Computed values

r²SCAN+rVV10 gives ZnBeTe2 (space group Pmn21) an rms vibrational amplitude of Zn in the a direction at 298 K of 0.114 Å, a Zn rms displacement from equilibrium along b, ⟨u_b²⟩^(1/2), at 298 K of 0.110 Å, a r.m.s. amplitude of thermal vibration of Zn along the c-axis at T = 298 K of 0.113 Å, an rms vibrational amplitude of Be in the a direction at 298 K of 0.107 Å, a Be rms displacement from equilibrium along b, ⟨u_b²⟩^(1/2), at 298 K of 0.107 Å and a r.m.s. amplitude of thermal vibration of Be along the c-axis at T = 298 K of 0.106 Å.